{"compound": "V2GaB2", "space_group": "#65", "method": "GGA-PBEsol", "volume [Å³ per atom]": 10}
{"compound": "MnCo5Ga2", "space_group": "#123", "system": "(001) surface", "method": "r²SCAN", "E_surf [J m⁻²]": 2.2}
{"compound": "Zr2Fe15Al2", "space_group": "R-3m", "method": "r²SCAN", "magnetization M [μB/atom]": 1.9}
{"compound": "Tl3InCr2Se6", "space_group": "#12", "method": "r2SCAN+rVV10", "magnitude of C_Q(Cr) [MHz]": 2.38, "highest zero-field quadrupole resonance frequency of the Cr nuclei [MHz]": 1.23}
{"compound": "BiInSe3", "space_group": "#160", "method": "r2SCAN+rVV10", "vibrational contribution to the free energy at 50 K [meV atom⁻¹]": 19, "vibrational contribution to the free energy at 100 K [meV atom⁻¹]": 12, "vibrational contribution to the free energy at 200 K [meV atom⁻¹]": -16, "vibrational contribution to the free energy at 298 K [meV atom⁻¹]": -56, "vibrational contribution to the free energy at 600 K [meV atom⁻¹]": -223, "vibrational contribution to the free energy at 1000 K [meV atom⁻¹]": -504}
{"compound": "CoS", "space_group": "#129", "method": "r2SCAN+rVV10", "Drude plasma frequency [eV]": 4.24, "√⟨v_F²⟩ [×10⁵ m/s]": 4.52, "bulk resistivity × electron mean free path [×10⁻¹⁶ Ω m²]": 12.4, "lowest free-carrier plasma energy [eV]": 0.81, "plasma frequency along the direction where it is highest [eV]": 5.16, "resistivity × MFP along the best axis [×10⁻¹⁶ Ω m²]": 8.39}
{"compound": "SrPtAsO6", "space_group": "#149", "method": "r²SCAN", "bulk modulus [GPa]": 116}
{"compound": "Ti8PdSn2", "space_group": "C2/m", "method": "r²SCAN", "Drude plasma frequency [eV]": 1.39, "√⟨v_F²⟩ [×10⁵ m/s]": 1.23, "bulk resistivity × electron mean free path [×10⁻¹⁶ Ω m²]": 34.9, "lowest free-carrier plasma energy [eV]": 1.24, "plasma frequency along the direction where it is highest [eV]": 1.59, "resistivity × MFP along the best axis [×10⁻¹⁶ Ω m²]": 29.2}